Simulation summary

Within r2SCAN meta-GGA, PdCu6Au5 intermetallic in Immm is found to have a bulk modulus B_0 of 162 GPa.
Within r2SCAN meta-GGA, Mg2AgZn16 in R3m is found to have a bulk modulus B_0 of 85 GPa.
GaB2P3 in Imm2 was studied in PET-MAD-S 1.6 (machine-learned potential), where its bulk modulus B_0 equals 131 GPa.
Zr4AuC2 (zirconium gold carbide) in Cmcm was studied in r2SCAN meta-GGA, where its bulk modulus B_0 equals 169 GPa.
Within r2SCAN meta-GGA, HfMnCo in Imma is found to have a bulk modulus B_0 of 139 GPa.
Within r2SCAN meta-GGA, La2Pt2Mg intermetallic in Immm is found to have a bulk modulus B_0 of 83 GPa.
Within r2SCAN meta-GGA, CoRh2Te4 (cobalt rhodium telluride) in C2/m is found to have a bulk modulus B_0 of 69 GPa.
Within r2SCAN meta-GGA, Li3CuO3 (lithium copper oxide) in P42/mnm is found to have a bulk modulus B_0 of 86 GPa.
Mo3B2 (molybdenum boride) in P4/mbm was studied in r2SCAN meta-GGA, where its bulk modulus B_0 equals 315 GPa.
half-Heusler niobium iron antimonide was studied in PBE+U, where its bulk modulus B_0 equals 168 GPa.
LaGdNi4Ga2 in P-6m2 was studied in PET-OMat-S (machine-learned potential), where its bulk modulus B_0 equals 80 GPa.
HfTa4N3 (hafnium tantalum nitride) in R-3m was studied in r2SCAN meta-GGA, where its bulk modulus B_0 equals 288 GPa.